Calculated properties

* LaAg2Sb2 (Cmcm): r²SCAN+rVV10 unit cell volume (Z = 4) 490.8 Å³
* BFCl2 (Cmcm): rVV10 unit cell volume (16 atoms) 341.7 Å³, volume per atom 21.35 Å³
* rhombohedral potassium niobate (R3m): SevenNet-0+D3(BJ) (machine-learned potential) unit cell volume (hexagonal axes) 200.1 Å³, number of formula units Z 3, volume per atom 13.34 Å³
* Zn4SSe2Te (Cm): HSE06 hybrid DFT unit cell volume (16 atoms) 378.6 Å³, volume per atom 23.66 Å³
* BaHg2ZnF8 (P2/m): r2SCAN meta-GGA unit cell volume 185.2 Å³, number of formula units Z 1, volume per atom 15.43 Å³
* Ti2WN3 (Immm): AM05 unit cell volume (Z = 2) 114.2 Å³
* Nb5In (P-62m): DFT (PBEsol) unit cell volume 109.9 Å³, number of atoms in the cell 6, volume per atom 18.31 Å³
* Ti4N3O (Cmmm): r2SCAN meta-GGA unit cell volume 153.4 Å³, number of atoms in the cell 16
* RuPSe (P21/c): r2SCAN meta-GGA unit cell volume (12 atoms) 196.9 Å³
* NbVO4 (Cmmm): MACE-MPA-0 (machine-learned potential) unit cell volume (12 atoms) 139.7 Å³
* AsS3 (I213): r²SCAN+rVV10 unit cell volume (Z = 8) 804.5 Å³, volume per atom 25.14 Å³
* cubic rubidium sulfide: vdW-DF3-opt2 unit cell volume 454.8 Å³, number of formula units Z 4
* HfGeSe (P4/nmm): r2SCAN meta-GGA unit cell volume 112.9 Å³, number of atoms in the cell 6, volume per atom 18.82 Å³
* Sc2CrMoN5 (P-1): r2SCAN meta-GGA unit cell volume (18 atoms) 203.4 Å³, volume per atom 11.30 Å³
* Bi3TiSbO9 (P21): r2SCAN meta-GGA unit cell volume 373.2 Å³, number of atoms in the cell 28
* K2Sr(O2)2 (I-42d): r2SCAN meta-GGA unit cell volume 506.5 Å³, number of atoms in the cell 28